First-principles data

- AgCu3O2(02-21) surface (R-3m, #166), O-terminated, with AgCu3 beneath, from the bulk band edges: HSE06 surface electron affinity 3.77 eV
- C20H20I3N4O2Re (P-1, #2): r2SCAN with spin–orbit coupling valence spin splitting 0.00 meV, valence spin splitting coefficient α 0.00 eV Å, conduction spin splitting 0.00 meV, conduction spin splitting coefficient α 0.00 eV Å
- Ir3PtB3 (R-3, #148): r²SCAN field gradient Vzz (B) 1.04 ×10²¹ V/m², field gradient's asymmetry (B) 0.45, quadrupole coupling size (B) 1.02 MHz, highest NQR line (B) 0.529 MHz
- HfSTe (P21/m): r2SCAN+rVV10 energy of formation -1.42 eV/atom
- HfCr5Ga2 (P-4m2, #115): r²SCAN (remark: doubtful: the reference from which the result counts may be unsound) energy of formation 0.21 eV/atom
- LiAgCl2 (I-42d): HSE06 theoretical least direct gap 4.11 eV, theoretical band gap with spin-orbit coupling 4.06 eV
- ordered Cs0.5K0.5MgSb0.5As0.5 (Imm2, #44): PBEsol longitudinal speed of sound in a polycrystal 3.161 km/s, transverse speed of sound in a polycrystal 1.867 km/s, elastic Debye temperature 194.9 K
- CrFe2Rh (I-4m2, #119): MACE-MPA-0 (machine-learned potential) bulk modulus 152 GPa
- interface between Nb2Sr2O7 and Si: r2SCAN with hybrid band edges (remark: a learned potential made the glass; this method failed its lab check) electron barrier 0.936 eV, hole barrier 3.854 eV
- RbMgAsI6 (P312, #149), missing I atom (v_I): DD-RSH-CAM transition level above valence band (+1/0) 2.14 eV, transition level below conduction band (+1/0) 1.88 eV, transition level above valence band (0/-1) 2.74 eV, transition level below conduction band (0/-1) 1.28 eV
- amorphous Hf51Ti32Al17 oxide: r2SCAN with HSE06's shift (remark: a learned potential made the glass) theoretical Tauc gap 4.38 eV, refractive index at 633 nm 2.138
- Er2Ni3B6 (Cmmm): r²SCAN plasma frequency 3.35 eV, rms Fermi velocity 3.71 ×10⁵ m/s, resistivity times mean free path 18.1 ×10⁻¹⁶ Ω m², lowest plasma frequency 2.76 eV, highest plasma frequency 3.66 eV, resistivity times mean free path along best axis 15.5 ×10⁻¹⁶ Ω m²
- sodium manganese trichloride (R-3, #148): SCAN (remark: doubtful) hole mass (harmonic mean over directions) 4.281 m_e
- Li3WO4 (P-1, #2): r2SCAN+U volume 9.0 Å³/atom
- MnPtI6 (P-31m, #162): r2SCAN+U+rVV10 electron mass (in the ab plane) 3.0 m_e, electron mass (along c) 1.2 m_e
- Y2MoO4(SeO3)2 (P-1): r2SCAN shifted to the HSE06 gap refractive index at long wavelengths 2.00, electronic permittivity 4.02, refractive index at 589 nm 2.05, birefringence at long wavelengths 0.057, birefringence at 589 nm 0.058, Abbe number 32